First-principles data

We ran r2SCAN+D3(BJ) on SnCl<sub>4</sub> (No. 215) and found that its volume of the conventional unit cell is 149.8 Å³ and its number of formula units Z is 1. We ran PET-MAD-S 1.6+D3(BJ) (machine-learned potential) on TiSiC<sub>2</sub> (No. 186) and found that its volume of the conventional unit cell is 92.88 Å³ and its number of formula units Z is 2. We ran LAK on Nb<sub>2</sub>CN (No. 123) and found that its volume of the conventional unit cell is 46.07 Å³, its number of atoms in the cell is 4 and its volume per atom is 11.52 Å³. We ran r2SCAN on TaNbO4 (Pmn21) and found that its volume of the conventional unit cell (12 atoms) is 141.9 Å³. We ran rigid-ion Morse (force field) on SnGe<sub>3</sub>O<sub>8</sub> (No. 12) and found that its volume of the conventional unit cell is 240.0 Å³ and its number of formula units Z is 2. When Cs2InGaTe4 (C2/c) is calculated with r2SCAN+rVV10, the volume of the conventional unit cell is 2625 Å³ and the number of formula units Z is 8. When Sc<sub>5</sub>GaN<sub>6</sub> (No. 12) is calculated with r2SCAN, the volume of the conventional unit cell (24 atoms) is 268.2 Å³. When RbCuGaF<sub>6</sub> (No. 149) is calculated with MS-B86bl, the volume of the conventional unit cell (9 atoms) is 155.7 Å³. We ran r2SCAN on Ac (No. 225) and found that its volume of the conventional unit cell is 185.0 Å³ and its number of atoms in the cell is 4. When Zr<sub>3</sub>RhCu<sub>2</sub>Al<sub>3</sub> (No. 189) is calculated with HSE06, the volume of the conventional unit cell is 151.5 Å³ and the number of formula units Z is 1. When Au<sub>8</sub>InSb<sub>2</sub> (No. 2) is calculated with r2SCAN, the volume of the conventional unit cell (11 atoms) is 230.0 Å³. When Pd10SeS7 (P1) is calculated with r2SCAN, the volume of the conventional unit cell is 307.4 Å³ and the number of atoms in the cell is 18.